Simulation summary

GeSi5C6 [Pmm2] / PET-OMAD-S (machine-learned potential) / volume of the conventional unit cell: 127.1 Å³ / number of formula units Z: 1